With DFT-PBEsol, we obtain for orthorhombic Tb-Ni-Hg compound TbNiHg (Cmcm, #63) (remark: 4f moments left out) a total magnetic moment of 0.00 μB/formula unit. With DFT-PBEsol, we obtain for orthorhombic Ni₃Sb (nickel antimonide) (Pmmn, #59) a net moment per formula unit of 0.00 μB. Calculations on monoclinic TaMnSe₅ (tantalum manganese selenide) (P2₁/m, #11) with HSE12s (remark: not the ground state) yield a magnetic moment of 3.79 μB/formula unit. Calculations on tetragonal Tl₂MnF₆ (thallium manganese fluoride) (P4₂/mmc, #131) with r2SCAN+U yield a net moment of 0.00 μB per formula unit. With r2SCAN+U, we obtain for Cd2Ni3O8 (C2/m) a net moment per formula unit of 0.00 μB. With DFT-PBEsol, we obtain for hexagonal SnPb₂Zr₄Hf₂C₄ (P6̄m2, #187) a net moment of 0.00 μB per formula unit. With hybrid DFT (HSE06), we obtain for TiZn (P4/mmm) (remark: other calculations of this phase find no net moment) a magnetic moment of 0.97 μB/formula unit. With DFT (r2SCAN), we obtain for tetragonal Ag₂CrSi (silver chromium silicide) (P4/nmm, #129) (remark: the magnetic order is undecided) a net moment per formula unit of 0.22 μB. With r2SCAN-L, we obtain for triclinic AlTiBr₂Cl₄ (P1̄, #2) (remark: another spin order may be lower) a magnetic moment of 1.00 μB per formula unit. With SCAN, we obtain for tetragonal CeVO₄ (cerium vanadium oxide) (I4₁/amd, #141) a total magnetic moment per formula unit of 1.00 μB. With HSE06+D3, we obtain for tetragonal GaCuGe₂P₄ (I4̄2m, #121) a net moment per formula unit of 0.00 μB. With hybrid DFT (HSE06), we obtain for tetragonal Zn₂SnS₄ (zinc tin sulfide) (I4̄, #82) a net moment of 0.00 μB/formula unit.